Simulation summary

formula  space group  method  ΔE_hull [meV per atom]  cohesion energy [eV atom⁻¹]  DOS at the Fermi level [per eV per atom]  γ_bare [mJ/(mol K²)]  density [g/cm³]
Li4NiPdGe2  P-4m2  DFT (r2SCAN)  13  3.30  0.37  6.88  5.46